Calculated properties

compound, symmetry, functional, result
LaRhSbO, P4/nmm, r²SCAN, ΔE_hull 0.0 meV/atom; cohesive energy per atom 5.74 eV per atom; density of states at the Fermi level 0.52 per eV per atom; Sommerfeld parameter γ from the bare DOS at EF 4.92 mJ/(mol K²); density 7.81 g/cm3; formation enthalpy with spin-orbit coupling -2.049 eV per atom
Mg₁₂Ag₂Ga₅, C2/m, r²SCAN, ΔE_hull 78 meV/atom; cohesive energy per atom 2.22 eV per atom; density of states at the Fermi level 0.31 per eV per atom; Sommerfeld parameter γ from the bare DOS at EF 13.7 mJ/(mol K²); density 3.71 g/cm3
La₃Pt₂AuIn₃, P6̄2m, r²SCAN, ΔE_hull 0.0 meV/atom; cohesive energy per atom 4.78 eV per atom; density of states at the Fermi level 0.52 per eV per atom; Sommerfeld parameter γ from the bare DOS at EF 10.89 mJ/(mol K²); density 10.17 g/cm3; formation enthalpy with spin-orbit coupling -1.022 eV per atom
Zr₄RuPd, P4/mmm, r²SCAN, ΔE_hull 22 meV/atom; cohesive energy per atom 5.99 eV per atom; density of states at the Fermi level 0.83 per eV per atom; Sommerfeld parameter γ from the bare DOS at EF 11.70 mJ/(mol K²); density 8.11 g/cm3